Within r2SCAN+U, trigonal NaCaMoF6 (sodium calcium molybdenum fluoride) (P-31c) is found to have a magnetic moment of 0.0 μB/atom.

tetragonal Mn7BO12 (I41/acd) was studied in r2SCAN+U, where its magnetic moment equals 1.4 μB/atom.

KCuUSe3 (Cmcm) was studied in r2SCAN+rVV10 (remark: the magnetic order is undecided), where its magnetic moment equals 0.3 μB/atom.

Within r2SCAN meta-GGA, cubic ScF3 (scandium fluoride) (Pm-3m) is found to have a magnetic moment of 0.0 μB/atom.

Within GGA-PBEsol, orthorhombic K-Ca-Ag-Au compound KCaAg8Au2 (Pmmm) is found to have a magnetic moment of 0.0 μB/atom.

triclinic Mg2CrTa2O8 (magnesium chromium tantalum oxide) (P-1) was studied in r2SCAN+U, where its magnetic moment equals 0.0 μB/atom.

Within r2SCAN+U, triclinic FeRbAs2O7 (P-1) is found to have a magnetic moment of 0.0 μB/atom.

rhombohedral V3PO7 (R3m) (all spins aligned parallel) was studied in HSE06 hybrid DFT, where its magnetic moment equals 0.5 μB/atom.

Within r2SCAN meta-GGA, monoclinic In2GeS5 (C2/m) is found to have a magnetic moment of 0.0 μB/atom.

trigonal TeS2 (P-3m1) was studied in rev-vdW-DF2, where its magnetic moment equals 0.0 μB/atom.

Within GGA-PBEsol, CsCl-type BiU is found to have a magnetic moment of 1.5 μB/atom.

tetragonal Sc-Ga compound ScGa (P4/mmm) was studied in r2SCAN meta-GGA, where its magnetic moment equals 0.0 μB/atom.